Computed values

RbAg3HfSe4 (space group P-43m) by r²SCAN+rVV10 -> unit cell volume (Z = 1) 275.9 Å³
Rb2SrSnTe4 (rubidium strontium tin telluride) (space group No. 121) by DFT-PBEsol -> unit-cell volume 597.8 Å³, number of formula units Z 2, volume per atom 37.36 Å³
KCsAl2Si2 (potassium cesium aluminum silicide) (space group No. 99) by DFT (LDA) -> unit cell volume 154.2 Å³, number of atoms in the cell 6, volume per atom 25.70 Å³
intermetallic MgNiRhGa (space group No. 216) by DFT-r2SCAN -> unit cell volume (16 atoms) 212.2 Å³
LiN3 (lithium nitride) (space group No. 12) by DFT-PBEsol -> cell volume 85.12 Å³, number of formula units Z 2
BiBa6B3S12 (space group No. 14) by DFT-PBE -> unit cell volume (Z = 4) 2321 Å³
cubic MnTlCl3 by optB88-vdW -> cell volume V (5 atoms) 124.0 Å³, volume per atom 24.81 Å³
K2PbCuBr6 (potassium lead copper bromide) (space group No. 225) by DFT-PBEsol -> volume of the conventional unit cell (Z = 4) 1259 Å³